Simulation summary

Within r²SCAN with HSE06 band edges, a lanthanum dopant on an aluminum site (La(Al)) in YAG (YAG) (Wyckoff site 16a, x = 0, y = 0, z = 0) (remark: further charges may be stable) is found to have a full width at half maximum of the emission band at 300 K for electron capture at charge +1 of 0.78 eV.

Within r²SCAN+rVV10, calcium actinium bismuth telluride (CaAcBiTe) (R3m) is found to have an electron effective mass mn* (density of states) of 0.81 mₑ, an effective density of states in the conduction band at 300 K of 1.8e+19 per cm³, an energy separation to the next conduction band of 2.26 eV, an effective mass of holes of 0.55 mₑ, an effective hole mass for density of states calculations of 0.81 mₑ and a hole effective density of states (Nv) at 300 K of 1.8e+19 per cm³.

Within r²SCAN, intermetallic Ba2Ga3Sn (Fmmm) is found to have a plasma energy of 1.56 eV, a vF,rms of 3.16 ×10⁵ m/s, a bulk resistivity × electron mean free path of 69.2 ×10⁻¹⁶ Ω m², a ħω_p,min of 1.22 eV, a largest intraband plasma frequency of 1.74 eV and a resistivity–mean free path product along the best axis of 56.8 ×10⁻¹⁶ Ω m².

Within r²SCAN+rVV10, cesium bismuth telluride (Cs3BiTe3) (P213) is found to have a net spin moment of 0.00 Bohr magnetons per atom.

barium iron rhodium oxide (Ba3Fe2RhO9) (P63mc) was studied in r²SCAN+U, where its electron effective mass m* equals 2.70 mₑ.

intermetallic ScZr2In (P4/mmm) was studied in r²SCAN, where its atomic volume equals 22.5 Å3/atom.

The 189Os Mössbauer effect in cadmium osmium bromide (CdOsBr6) (C2/m) was studied in r²SCAN+rVV10, where its Os isomer shift relative to a ¹⁸⁹Ir source equals 1.05 mm/s.

Within r²SCAN+rVV10, glassy Ga–Ge–S (16 at.% Ga, 50 at.% Ge and 34 at.% S) (remark: a learned potential made the glass) is found to have a density ρ of 4.29 g/cm³.

Within r²SCAN+rVV10, Cs2TeI4Br2 (I4/mmm) is found to have a number of electrons in occupied 5p states per Cs atom of 6.0, an occupied Cs 5p band center relative to the valence band maximum of -7.38 eV, a number of electrons in occupied 5s states per Te atom of 2.0, an occupied Te 5s band center relative to the valence band maximum of -11.18 eV, a number of electrons in occupied 5p states per Te atom of 3.1 and a number of electrons in occupied 5p states per I atom of 5.4.

Rb3MnF7 (P4/mbm) was studied in r²SCAN+U, where its Curie-Weiss temperature θCW equals 2.5 K.

Within HSE06 with spin–orbit coupling, electrons in the conduction band of cubic perovskite strontium zirconate is found to have a thermopower S with 1e+18 carriers/cm³ at 600 K of -624 uV/K, a thermopower S with 1e+19 carriers/cm³ at 600 K of -427 uV/K, a thermopower S with 1e+20 carriers/cm³ at 600 K of -236 uV/K and a thermopower S with 1e+21 carriers/cm³ at 600 K of -88 uV/K.

Within an optimally tuned hybrid (PBE-based), t-zirconia is found to have a tuned percentage of short-range HF exchange of 24.1 % and a WF spread Ω for the orbital used to tune the hybrid of 1.21 Å².